Q: What does r2SCAN with HSE06 band edges give for a La substitutional on Sr (La_Sr) in double perovskite Sr2YTaO6 (remark: further charges may be stable)?
A: The (0/+) thermodynamic transition level above the valence band edge is 4.93 eV and the (0/+) thermodynamic transition level below the conduction band edge is 0.54 eV.

Task: estimate the DD-RSH-CAM result for a Cr substitutional on Li (Cr_Li) in Li2In2SiSe6 [Cc] (site 4a at 0 0.1 0).
Answer: (0/+) thermodynamic transition level above the valence band edge 2.52 eV and (0/+) thermodynamic transition level below the conduction band edge 0.48 eV

Q: What does r2SCAN with HSE06 band edges give for a Ta antisite on the Al site (Ta_Al) in alumotantite (AlTaO4) (remark: further charges may be stable)?
A: The (+/2+) thermodynamic transition level above the valence band edge is 3.99 eV and the (+/2+) thermodynamic transition level below the conduction band edge is 0.97 eV.

Q: What does DD-RSH-CAM give for a Mo substitutional on As (Mo_As) in CaMg(AsO4)F [C2/c]?
A: The (0/+) thermodynamic transition level above the valence band edge is 5.61 eV and the (0/+) thermodynamic transition level below the conduction band edge is 3.22 eV.

Task: estimate the DFT (r2SCAN) result for B on C's site next to F on C's site in 4H-SiC [P63mc].
Answer: (0/2+) thermodynamic transition level above the valence band edge 1.06 eV

Task: estimate the r2SCAN with HSE06 band edges result for O vacancy in monoclinic Dy2O3 [C2/m] (site 4i at 0.03 0 0.66) (remark: 4f levels left out).
Answer: (+/2+) thermodynamic transition level above the valence band edge 3.67 eV, (+/2+) thermodynamic transition level below the conduction band edge 1.89 eV, (0/+) thermodynamic transition level above the valence band edge 4.33 eV, (0/+) thermodynamic transition level below the conduction band edge 1.23 eV, (−/0) thermodynamic transition level above the valence band edge 5.11 eV and (−/0) thermodynamic transition level below the conduction band edge 0.45 eV

Q: What does DD-RSH-CAM give for a Nb antisite on the In site (Nb_In) in wolframite InNbO4?
A: The (+/2+) thermodynamic transition level above the valence band edge is 4.10 eV, the (+/2+) thermodynamic transition level below the conduction band edge is 1.85 eV, the (0/+) thermodynamic transition level above the valence band edge is 4.74 eV, the (0/+) thermodynamic transition level below the conduction band edge is 1.21 eV, the (−/0) thermodynamic transition level above the valence band edge is 5.24 eV and the (−/0) thermodynamic transition level below the conduction band edge is 0.71 eV.

Q: What does r2SCAN with HSE06 band edges give for an Al substitutional on Si (Al_Si) in Ag4SiO4 [P42/n]?
A: The (−/0) thermodynamic transition level above the valence band edge is 0.22 eV and the (−/0) thermodynamic transition level below the conduction band edge is 1.63 eV.

Task: estimate the DFT (r2SCAN) result for Tl on Hf's site in amorphous HfO2 (mean over sites) (remark: the same calculation in HSE06 failed its lab check; a learned potential made the glass).
Answer: (−/0) thermodynamic transition level above the valence band edge 0.45 eV, (2−/−) thermodynamic transition level above the valence band edge 3.10 eV, (3−/2−) thermodynamic transition level above the valence band edge 2.07 eV and (3−/−) thermodynamic transition level above the valence band edge 2.59 eV

Q: What does r2SCAN+rVV10 with HSE06 band edges give for a H interstitial defect (H_i) in 1T-ZrSe2 [P-3m1]?
A: The (−/+) thermodynamic transition level above the valence band edge is 0.77 eV and the (−/+) thermodynamic transition level below the conduction band edge is 0.20 eV.

Task: estimate the hybrid DFT (HSE06) result for F on O's site in Sr4SbAsO [I4mm].
Answer: (0/+) thermodynamic transition level above the valence band edge 1.73 eV and (0/+) thermodynamic transition level below the conduction band edge 0.01 eV

Q: What does r2SCAN with HSE06 band edges give for a K-site vacancy (V_K) in KBi4F13 [I-4] (remark: further charges may be stable)?
A: The (−/0) thermodynamic transition level above the valence band edge is 1.25 eV and the (−/0) thermodynamic transition level below the conduction band edge is 5.35 eV.

Q: What does DFT (r2SCAN) give for Nb on Ga's site in amorphous Ga2O3 (mean over sites) (remark: the same calculation in HSE06 failed its lab check; a learned potential made the glass)?
A: The (+/2+) thermodynamic transition level above the valence band edge is 2.53 eV, the (0/+) thermodynamic transition level above the valence band edge is 2.94 eV, the (−/0) thermodynamic transition level above the valence band edge is 3.42 eV and the (0/2+) thermodynamic transition level above the valence band edge is 2.67 eV.

Q: What does r2SCAN with HSE06 band edges give for a Co-site vacancy (V_Co) in Sm2CoScO6 [P21/c] (remark: further charges may be stable; 4f levels left out)?
A: The (3−/+) thermodynamic transition level above the valence band edge is 0.98 eV and the (3−/+) thermodynamic transition level below the conduction band edge is 3.33 eV.

Q: What does r2SCAN with HSE06 band edges give for a C substitutional on P (C_P) in Zn2Sn2AsP3 [C2] (site 2b at 0 0.78 0.5)?
A: The (−/0) thermodynamic transition level above the valence band edge is 0.02 eV and the (−/0) thermodynamic transition level below the conduction band edge is 1.37 eV.

Task: estimate the hybrid DFT (HSE06) result for interstitial Si in K2Ca6Si4O15 [P2/c].
Answer: (2+/4+) thermodynamic transition level above the valence band edge 2.35 eV, (2+/4+) thermodynamic transition level below the conduction band edge 4.31 eV, (0/2+) thermodynamic transition level above the valence band edge 4.41 eV, (0/2+) thermodynamic transition level below the conduction band edge 2.25 eV, (2−/0) thermodynamic transition level above the valence band edge 4.70 eV and (2−/0) thermodynamic transition level below the conduction band edge 1.96 eV

Q: What does hybrid DFT (HSE06) give for Cl on O's site in CaGeO3 [P-1] (site 2i at 0.09 0.1 0.1)?
A: The (−/+) thermodynamic transition level above the valence band edge is 3.69 eV and the (−/+) thermodynamic transition level below the conduction band edge is 1.53 eV.

Q: What does hybrid DFT (HSE06) give for a Te antisite on the Zn site (Te_Zn) in Hg2ZnTe3 [Cc]?
A: The (+/2+) thermodynamic transition level above the valence band edge is 0.16 eV, the (+/2+) thermodynamic transition level below the conduction band edge is 0.50 eV, the (0/+) thermodynamic transition level above the valence band edge is 0.35 eV and the (0/+) thermodynamic transition level below the conduction band edge is 0.31 eV.

Q: What does hybrid DFT (HSE06) give for a Cl substitutional on O (Cl_O) in barite (BaSO4) (site 4c at 0.19 0.25 0.55)?
A: The (−/+) thermodynamic transition level above the valence band edge is 3.49 eV and the (−/+) thermodynamic transition level below the conduction band edge is 4.63 eV.

Task: estimate the DD-RSH-CAM result for Mg on Y's site in gamma-Y2Si2O7 [P21/c] (remark: further charges may be stable).
Answer: (−/0) thermodynamic transition level above the valence band edge 2.49 eV and (−/0) thermodynamic transition level below the conduction band edge 6.25 eV

Q: What does r2SCAN with HSE06 band edges give for a Mg substitutional on Li (Mg_Li) in Li2HfO3 [C2/c] (site 4e at 0 0.24 0.25) (remark: further charges may be stable)?
A: The (0/+) thermodynamic transition level above the valence band edge is 5.41 eV and the (0/+) thermodynamic transition level below the conduction band edge is 0.60 eV.

Q: What does DD-RSH-CAM give for a Zn interstitial (Zn_i) in ZnCN2 [I-42d] (remark: further charges may be stable)?
A: The (0/2+) thermodynamic transition level above the valence band edge is 3.92 eV and the (0/2+) thermodynamic transition level below the conduction band edge is 2.38 eV.

Q: What does DD-RSH-CAM give for a P-site vacancy (V_P) in MgSiAsP [I212121] (remark: further charges may be stable)?
A: The (+/3+) thermodynamic transition level above the valence band edge is 0.41 eV, the (+/3+) thermodynamic transition level below the conduction band edge is 1.61 eV, the (0/+) thermodynamic transition level above the valence band edge is 0.98 eV, the (0/+) thermodynamic transition level below the conduction band edge is 1.05 eV, the (−/0) thermodynamic transition level above the valence band edge is 1.17 eV and the (−/0) thermodynamic transition level below the conduction band edge is 0.86 eV.

Task: estimate the hybrid DFT (HSE06) result for La vacancy in LaMg3Bi3 [R-3].
Answer: (−/0) thermodynamic transition level above the valence band edge 0.01 eV, (−/0) thermodynamic transition level below the conduction band edge 1.03 eV, (2−/−) thermodynamic transition level above the valence band edge 0.05 eV, (2−/−) thermodynamic transition level below the conduction band edge 1.00 eV, (3−/2−) thermodynamic transition level above the valence band edge 0.11 eV and (3−/2−) thermodynamic transition level below the conduction band edge 0.93 eV

Task: estimate the hybrid DFT (HSE06) result for F on O's site in amorphous SrTiO3 (mean over sites) (remark: this method failed its lab check; a learned potential made the glass).
Answer: (0/+) thermodynamic transition level above the valence band edge 3.96 eV and (0/+) thermodynamic transition level below the conduction band edge 0.85 eV

Task: estimate the r2SCAN with HSE06 band edges result for a Mg substitutional on Na (Mg_Na) in NaPbB5O9 [P21/c] (remark: further charges may be stable).
Answer: (0/+) thermodynamic transition level above the valence band edge 4.19 eV and (0/+) thermodynamic transition level below the conduction band edge 1.75 eV

Task: estimate the r2SCAN with HSE06 band edges result for a N substitutional on O (N_O) in Cd2OSe [I-42d].
Answer: (−/0) thermodynamic transition level above the valence band edge 0.77 eV and (−/0) thermodynamic transition level below the conduction band edge 0.07 eV

Q: What does hybrid DFT (HSE06) give for a C substitutional on As (C_As) in chalcopyrite MgSnAs2 [I-42d]?
A: The (−/0) thermodynamic transition level above the valence band edge is 0.03 eV and the (−/0) thermodynamic transition level below the conduction band edge is 1.27 eV.

Task: estimate the hybrid DFT (HSE06) result for the Al-C pair (Al_Ga–C_Ga) in wurtzite GaN [P63mc] (remark: at or just beyond a band edge in HSE06).
Answer: (0/+) thermodynamic transition level above the valence band edge 3.19 eV and (0/+) thermodynamic transition level below the conduction band edge 0.01 eV

Q: What does hybrid DFT (HSE06) give for a W interstitial (W_i) in wolframite-type ZnWO4 (remark: further charges may be stable)?
A: The (0/+) thermodynamic transition level above the valence band edge is 3.12 eV and the (0/+) thermodynamic transition level below the conduction band edge is 1.26 eV.

Task: estimate the r2SCAN+rVV10 with HSE06 band edges result for a Cd interstitial (Cd_i) in CaAl2Si2-type BaCd2As2 (remark: further charges may be stable).
Answer: (+/2+) thermodynamic transition level above the valence band edge 0.75 eV and (+/2+) thermodynamic transition level below the conduction band edge 0.23 eV

Task: estimate the PBE0 result for the Al-Zn pair (Al_Sn–Zn_Sn) in tetragonal rutile SnO2 (remark: the host may rearrange around Al_Sn–Zn_Sn(0); the host may rearrange around Al_Sn–Zn_Sn(-1)).
Answer: (−/0) thermodynamic transition level above the valence band edge 1.44 eV